First-principles data

Q: What does SOGGA give for the point defect Si_Ga (next to 4 Sb) in tetragonal Ga₃Al₂As₂Sb₃ [I4̄m2, No. 119] (1 out of 9)?
A: The calculated E_LUMO − E_HOMO is 0.000 eV.

Task: estimate the HSE06 result for the point defect V_Cs (q = 0) in rhombohedral CsLaTe₂ [R3̄m, No. 166] (simulation box of 28 atoms).
Answer: calculated E_LUMO − E_HOMO 0.000 eV

Task: estimate the CAM-B3LYP result for Al substituting for Se (site 2 of 2) in SeO2 [Pmc21] (1 in 8).
Answer: calculated E_LUMO − E_HOMO 6.520 eV, total spin magnetic moment of the cell 1 Bohr magnetons and largest single-site spin moment (m_max) 0.711 Bohr magnetons

Task: estimate the HSEsol result for the point defect N_S in hexagonal MoSTe [P6₃mc, No. 186] (1 out of 8).
Answer: calculated E_LUMO − E_HOMO 0.000 eV